crystal & space group & method & atomisation energy per atom [eV/atom] & density of states at the Fermi level [per eV per atom] & γ$_{band}$ [mJ/(mol K²)] & crystal density [g/cc] & formation enthalpy with spin-orbit coupling [eV/atom] \\
\hline
Sc$_{3}$Bi$_{2}$Te (scandium bismuth telluride) & C2/m & r2SCAN+rVV10 & 4.39 & 0.39 & 5.52 & 7.17 & -1.003 \\